First-principles data

Rb2In2As2O (space group C2/m); MACE-MPA-0 (machine-learned potential); volume of the conventional unit cell (14 atoms): 393.8 Å³
CaCu2SiTe4 (space group I-42m); PBEsol+U+D4; unit cell volume (Z = 2): 449.3 Å³
Sc2LiCu2 (space group I4/mmm); MACE-MPA-0 (machine-learned potential); volume of the unit cell: 177.5 Å³; number of formula units Z: 2; volume per atom: 17.75 Å³
Mg2Hg2S3Se (space group R3m); MACE-MPA-0 (machine-learned potential); cell volume (hexagonal axes): 626.7 Å³; number of atoms in the cell: 24; volume per atom: 26.11 Å³